First-principles data

crystal & space group & functional & electron-phonon mass enhancement parameter λ at the r2SCAN level \\
\hline
InZr4N3 & P63/mmc & linear response in r2SCAN & 0.36 \\